Calculated properties

Compound, Space group, System, Functional, Electronic specific heat coefficient Cel/T [mJ/(mol K²)], observed
CuIrBr6, C2/m, -, PBEsol+DMFT, 18.536, -
TiAu5, Cmmm, P = 15 GPa, PBEsol+DMFT, 20.610, -
Mo2Al3, Fdd2, -, PBEsol+DMFT, 8.915, -
MoSnSSe3, P3m1, P = 1.5 GPa, PBEsol+DMFT, 6.066, -
Ni3Sb, Pm-3m, -, PBEsol+DMFT, 16.104, -
Co3NiGa2, P-3m1, at the lattice parameters of Rh3NiGa2, PBEsol+DMFT, 65.82, -
TaCo2Al, Fm-3m, +0.5% biaxial strain in the (001) plane, PBEsol+DMFT, 19.980, -
Co2NiSn, P4/mmm, -, PBEsol+DMFT, 61.92, -
MoCo8(001) surface, I4/mmm, d_slab = 3.5 Å, PBEsol+DMFT, 194.49, -
Co2Ru4Ni6Cu3, C2/m, -, PBEsol+DMFT, 79.66, -
Hf3TiCN3, Amm2, -, PBEsol+DMFT, 6.824, -
Co6TiSi4, P-6m2, -, PBEsol+DMFT, 23.76, -
ScNiSn, P63mc, -, PBEsol+DMFT, 9.159, -
V2AlC, R-3m, -, PBEsol+DMFT, 10.560, "V2AlC (MAX phase, P63/mmc): Sommerfeld coefficient 9.08 mJ/(mol K²) (low-temperature heat capacity)"
VTiCN, R3m, P = 7.5 GPa, PBEsol+DMFT, 4.696, -
CoCu8, Immm, -, PBEsol+DMFT, 35.253, -